According to DFT (r2SCAN), La2Ag2As3 in C2/m has a DOS effective mass m_d* of the conduction band of 0.42 m₀, an effective conduction band density of states (300 K) of 6.9e+18 cm^-3, an energy difference between the first and second conduction bands of 0.22 eV, a hole effective mass of 0.34 m₀, a valence-band density-of-states effective mass of 0.71 m₀ and an effective valence band density of states (300 K) of 1.5e+19 cm^-3.

At the DFT (r2SCAN) level, TeO2 in C2 shows a DOS effective mass m_d* of the conduction band of 2.1 m₀, an effective conduction band density of states (300 K) of 7.6e+19 cm^-3, an energy difference between the first and second conduction bands of 0.97 eV, a hole effective mass of 1.6 m₀, a valence-band density-of-states effective mass of 2.3 m₀ and an effective valence band density of states (300 K) of 8.5e+19 cm^-3.

According to r2SCAN+rVV10, RbKGeSe3 in P-1 has a DOS effective mass m_d* of the conduction band of 1.3 m₀, an effective conduction band density of states (300 K) of 3.9e+19 cm^-3, an energy difference between the first and second conduction bands of 0.67 eV, a hole effective mass of 2.6 m₀, a valence-band density-of-states effective mass of 6.0 m₀ and an effective valence band density of states (300 K) of 3.7e+20 cm^-3.

According to r2SCAN+U, Fe₃Si₂O₈ in P2₁/c, monoclinic has a DOS effective mass m_d* of the conduction band of 17 m₀, an effective conduction band density of states (300 K) of 1.7e+21 cm^-3, a spacing of the two lowest conduction bands in the spin channel of the CBM of 0.00 eV, a valence-band density-of-states effective mass of 25 m₀, an effective valence band density of states (300 K) of 3e+21 cm^-3 and a splitting between the top valence band and the next same-spin band of 0.93 eV.

According to r2SCAN+rVV10, Cs₆ICl₅ in C2/m, monoclinic has a DOS effective mass m_d* of the conduction band of 0.41 m₀, an effective conduction band density of states (300 K) of 6.5e+18 cm^-3, an energy difference between the first and second conduction bands of 1.03 eV, a hole effective mass of 7.3 m₀, a valence-band density-of-states effective mass of 15 m₀ and an effective valence band density of states (300 K) of 1.5e+21 cm^-3.

According to DFT (r2SCAN), FeU₂S₅ in C2/c, monoclinic has a DOS effective mass m_d* of the conduction band of 19 m₀, an effective conduction band density of states (300 K) of 2.1e+21 cm^-3, a spacing of the two lowest conduction bands in the spin channel of the CBM of 0.01 eV, a hole effective mass of 4.3 m₀, a valence-band density-of-states effective mass of 5.6 m₀ and an effective valence band density of states (300 K) of 3.3e+20 cm^-3.

According to r2SCAN+rVV10, KBN₂H₆ in P2₁, monoclinic has a DOS effective mass m_d* of the conduction band of 2.2 m₀, an effective conduction band density of states (300 K) of 8.3e+19 cm^-3, an energy difference between the first and second conduction bands of 0.55 eV, a hole effective mass of 6.2 m₀, a valence-band density-of-states effective mass of 9.5 m₀ and an effective valence band density of states (300 K) of 7.3e+20 cm^-3.

At the DFT (r2SCAN) level, SrHfSi₃O₉ in P-6c2, hexagonal shows a DOS effective mass m_d* of the conduction band of 0.53 m₀, an effective conduction band density of states (300 K) of 9.6e+18 cm^-3, an energy difference between the first and second conduction bands of 0.75 eV, a hole effective mass of 3.2 m₀, a valence-band density-of-states effective mass of 7.2 m₀ and an effective valence band density of states (300 K) of 4.9e+20 cm^-3.